NbYSr2O6 [P21/c, #14] by r2SCAN → stiffness coefficient c44 81.0 GPa, stiffness coefficient c55 72.8 GPa, stiffness coefficient c66 85.6 GPa, stiffness coefficient c15 -1.3 GPa, stiffness coefficient c25 6.6 GPa, stiffness coefficient c35 -7.8 GPa
AlHo [Pbcm, #57] by r2SCAN → stiffness coefficient c11 144 GPa, stiffness coefficient c12 39.9 GPa, stiffness coefficient c13 26.6 GPa, stiffness coefficient c22 145 GPa, stiffness coefficient c23 36.3 GPa, stiffness coefficient c33 138 GPa
InSiSe [R-3m, #166] by r2SCAN+rVV10 → stiffness coefficient c11 101 GPa, stiffness coefficient c12 30.2 GPa, stiffness coefficient c13 13.7 GPa, stiffness coefficient c33 46.2 GPa, stiffness coefficient c44 12.6 GPa, stiffness coefficient c14 -1.1 GPa
Ga2Hf5C3 [R-3m, #166] by r2SCAN → stiffness coefficient c11 346 GPa, stiffness coefficient c12 78.7 GPa, stiffness coefficient c13 79.6 GPa, stiffness coefficient c33 289 GPa, stiffness coefficient c44 114 GPa, stiffness coefficient c14 0.6 GPa
Ni6SnSb [P4/mmm] by r2SCAN → stiffness coefficient c11 282 GPa, stiffness coefficient c12 141 GPa, stiffness coefficient c13 141 GPa, stiffness coefficient c33 281 GPa, stiffness coefficient c44 96.0 GPa, stiffness coefficient c66 96.4 GPa
NaTiO(AsO4) [P21/c] by r2SCAN → stiffness coefficient c11 117 GPa, stiffness coefficient c12 57.9 GPa, stiffness coefficient c13 46.4 GPa, stiffness coefficient c22 213 GPa, stiffness coefficient c23 58.8 GPa, stiffness coefficient c33 164 GPa
SnBe2SiP4 [I-4, #82] by r2SCAN → stiffness coefficient c16 0.5 GPa
Zn2GeSe4 [I-4, #82] by r2SCAN → stiffness coefficient c11 68.9 GPa, stiffness coefficient c12 39.4 GPa, stiffness coefficient c13 30.4 GPa, stiffness coefficient c33 65.0 GPa, stiffness coefficient c44 33.3 GPa, stiffness coefficient c66 43.9 GPa
LaAgSn2Se4 [P2/m] by r2SCAN+rVV10 → stiffness coefficient c11 78.0 GPa, stiffness coefficient c12 36.4 GPa, stiffness coefficient c13 50.4 GPa, stiffness coefficient c22 89.1 GPa, stiffness coefficient c23 49.1 GPa, stiffness coefficient c33 91.8 GPa
Cu5Se4O12Cl2 [P21/c, #14] by r2SCAN → stiffness coefficient c44 27.3 GPa, stiffness coefficient c55 23.3 GPa, stiffness coefficient c66 13.9 GPa, stiffness coefficient c15 15.2 GPa, stiffness coefficient c25 -0.6 GPa, stiffness coefficient c35 14.0 GPa
Zr4BaS8 [R-3m, #166] by r2SCAN+rVV10 → stiffness coefficient c11 118 GPa, stiffness coefficient c12 27.8 GPa, stiffness coefficient c13 18.6 GPa, stiffness coefficient c33 53.1 GPa, stiffness coefficient c44 17.1 GPa, stiffness coefficient c14 -7.1 GPa
BaNO3Cl [Pnma, #62] by r2SCAN → stiffness coefficient c44 16.5 GPa, stiffness coefficient c55 21.0 GPa, stiffness coefficient c66 19.9 GPa